Crystal	Space group	System	Functional	Result
Mn5Ge2	No. 72	-	DFT (r2SCAN)	site moments (Ge) -0.04 μB
LuCu2O4	I41/a	+1% uniaxial strain along [001]	PBEsol+DMFT	largest lasting moment of a d shell in the paramagnet 0.332 μB; largest instantaneous moment of a d shell 0.863 μB; mass enhancement of the quasiparticles 2.099